DFT results

Q: What does r2SCAN+D4 give for Ra5Hg3Sb [Cmmm]?
A: The unit cell volume (36 atoms) is 1549 Å³.

Q: What does r2SCAN+D3(BJ) give for monoclinic Bi2Sb2STe5 [P2/m]?
A: The unit cell volume is 322.9 Å³ and the number of formula units Z is 1.

Q: What does r²SCAN give for tetragonal GaCoMn [I4mm]?
A: The unit cell volume is 76.86 Å³, the number of atoms in the cell is 6 and the volume per atom is 12.81 Å³.

Q: What does r2SCAN+rVV10 give for PbBi2Te2Se2 [P2/m]?
A: The cell volume is 449.7 Å³, the number of formula units Z is 2 and the volume per atom is 32.12 Å³.

Task: estimate the HSE result for CsCl-type CuPd.
Answer: unit cell volume 27.02 Å³ and number of formula units Z 1

Task: estimate the PET-OMAD-S (machine-learned potential) result for monoclinic Pd8Mg6SbAs [P2/m].
Answer: unit cell volume (16 atoms) 252.5 Å³

Q: What does r2SCAN+rVV10 give for triclinic Sn8Cd7MoSb8As8 [P1]?
A: The unit cell volume is 984.6 Å³ and the number of atoms in the cell is 32.

Task: estimate the rev-vdW-DF2 result for tetragonal Pd2SrSiSb [I4mm].
Answer: unit cell volume (10 atoms) 213.7 Å³

Q: What does r²SCAN give for Ir4In3Sn3 [P2/m]?
A: The conventional cell volume (Z = 1) is 194.7 Å³.

Q: What does r²SCAN give for tetragonal AlZn2NaS4 [I-42m]?
A: The unit cell volume is 337.0 Å³ and the number of formula units Z is 2.

Task: estimate the rev-vdW-DF2 result for trigonal Ga2Ag2Se3Te [P3m1].
Answer: conventional cell volume 430.0 Å³ and number of formula units Z 2

Q: What does MS-B86bl give for cubic MnZrBa2O6 [Fm-3m] (remark: not the ground state)?
A: The unit cell volume is 534.6 Å³ and the number of atoms in the cell is 40.

Task: estimate the r2SCAN+rVV10 result for tetragonal Tl5Se2Br [I4/mcm].
Answer: unit cell volume 960.6 Å³ and number of formula units Z 4

Q: What does r²SCAN give for ZnHgSi2O6 [R3]?
A: The unit-cell volume (hexagonal axes) is 270.2 Å³ and the number of atoms in the cell is 30.

Task: estimate the PET-OMat-S (machine-learned potential) result for tetragonal PtW [P4/nmm].
Answer: cell volume V 63.17 Å³ and number of atoms in the cell 4

Q: What does r²SCAN give for tetragonal Hf5Te4 [I4/m]?
A: The unit cell volume is 436.0 Å³ and the number of atoms in the cell is 18.

Task: estimate the GGA-PBEsol result for trigonal RhLiRb2Cl6 [P-3m1].
Answer: unit-cell volume (Z = 1) 247.7 Å³ and volume per atom 24.77 Å³

Task: estimate the PET-MAD-S 1.6 (machine-learned potential) result for monoclinic Pb2SSe [C2/m].
Answer: cell volume 449.9 Å³, number of atoms in the cell 16 and volume per atom 28.12 Å³

Task: estimate the r²SCAN result for orthorhombic Cu5SrAs2 [Immm].
Answer: conventional cell volume (16 atoms) 258.7 Å³

Q: What does r²SCAN give for tetragonal Cu2Pd4S [P4/mmm]?
A: The volume of the conventional unit cell (Z = 1) is 100.2 Å³.

Task: estimate the PET-OMAD-S (machine-learned potential) result for tetragonal Mo5Nb3 [P4/mmm].
Answer: volume of the unit cell 128.5 Å³, number of atoms in the cell 8 and volume per atom 16.07 Å³

Q: What does OFR2 give for trigonal CrCsS2O8 [P-3]?
A: The cell volume is 174.4 Å³, the number of atoms in the cell is 12 and the volume per atom is 14.53 Å³.

Q: What does r²SCAN give for tetragonal HgBe2Zr2 [P4/mbm]?
A: The unit cell volume (Z = 2) is 162.6 Å³.

Task: estimate the r2SCAN+rVV10 result for monoclinic LaGeO6P [P2/c].
Answer: volume of the unit cell 217.1 Å³, number of atoms in the cell 18 and volume per atom 12.06 Å³

Q: What does GGA-PBEsol give for tetragonal Al5Co4Ta [P4/mmm]?
A: The unit cell volume (10 atoms) is 122.4 Å³.

Q: What does GFN1-xTB (tight binding) give for zinc-blende GaAs [F-43m]?
A: The unit cell volume (Z = 4) is 192.6 Å³.

Task: estimate the GGA-PBEsol result for α-Sr2VO4 [I4/mmm].
Answer: cell volume V 180.3 Å³ and number of formula units Z 2

Task: estimate the r²SCAN result for cubic Cu4PdLa [F-43m].
Answer: cell volume (Z = 4) 368.9 Å³

Q: What does GGA-PBEsol give for orthorhombic TiZr3N4 [Imma]?
A: The unit cell volume is 360.8 Å³, the number of atoms in the cell is 32 and the volume per atom is 11.27 Å³.

Q: What does GGA-PBE give for hexagonal FeNbGe [P-62m]?
A: The cell volume V (Z = 3) is 131.6 Å³ and the volume per atom is 14.62 Å³.

Task: estimate the PET-MAD-S 1.6 (machine-learned potential) result for AuCu4Mg3Zn [Fmm2].
Answer: unit-cell volume 530.9 Å³ and number of atoms in the cell 36

Task: estimate the GFN1-xTB (tight binding) result for trigonal In2PAs [P3m1].
Answer: volume of the conventional unit cell (12 atoms) 327.3 Å³